Within r2SCAN, Mg2ZnGa2 [No. 38] is found to have an interband imaginary permittivity ε″ at 0.5 eV of 102, an interband imaginary permittivity ε″ at 0.75 eV of 43, an interband imaginary permittivity ε″ at 1 eV of 35, an interband imaginary permittivity ε″ at 1.25 eV of 29, an interband imaginary permittivity ε″ at 1.5 eV of 23 and an interband imaginary permittivity ε″ at 2 eV of 30.
Mg2Ir3Ge2 [No. 166] was studied in r2SCAN, where its interband imaginary permittivity ε″ at 3 eV equals 9.5 and its interband imaginary permittivity ε″ at 5 eV equals 10.
Within r2SCAN, YNiCuSn2 [I-4m2] is found to have an interband imaginary permittivity ε″ at 3 eV of 13 and an interband imaginary permittivity ε″ at 5 eV of 9.6.
NiZn3 [No. 221] was studied in r2SCAN, where its interband imaginary permittivity ε″ at 0.5 eV equals 27, its interband imaginary permittivity ε″ at 0.75 eV equals 6.8, its interband imaginary permittivity ε″ at 1 eV equals 3.1, its interband imaginary permittivity ε″ at 1.25 eV equals 2.7, its interband imaginary permittivity ε″ at 1.5 eV equals 4.0 and its interband imaginary permittivity ε″ at 2 eV equals 13.
Within r2SCAN, Th2Ga [No. 140] is found to have an interband imaginary permittivity ε″ at 0.5 eV of 128, an interband imaginary permittivity ε″ at 0.75 eV of 95, an interband imaginary permittivity ε″ at 1 eV of 73, an interband imaginary permittivity ε″ at 1.25 eV of 53, an interband imaginary permittivity ε″ at 1.5 eV of 37 and an interband imaginary permittivity ε″ at 2 eV of 27.
Within r2SCAN, DyH2 [Fm-3m] is found to have an interband imaginary permittivity ε″ at 0.5 eV of 0.00, an interband imaginary permittivity ε″ at 0.75 eV of 0.00, an interband imaginary permittivity ε″ at 1 eV of 0.00, an interband imaginary permittivity ε″ at 1.25 eV of 0.00, an interband imaginary permittivity ε″ at 1.5 eV of 0.00 and an interband imaginary permittivity ε″ at 2 eV of 0.08.
La3Mg4Ge4 [No. 71] was studied in r2SCAN, where its interband imaginary permittivity ε″ at 0.5 eV equals 23, its interband imaginary permittivity ε″ at 0.75 eV equals 24, its interband imaginary permittivity ε″ at 1 eV equals 19, its interband imaginary permittivity ε″ at 1.25 eV equals 17, its interband imaginary permittivity ε″ at 1.5 eV equals 16 and its interband imaginary permittivity ε″ at 2 eV equals 14.
Within r2SCAN, BiPdPtO6 [No. 163] is found to have an interband imaginary permittivity ε″ at 3 eV of 4.1 and an interband imaginary permittivity ε″ at 5 eV of 7.4.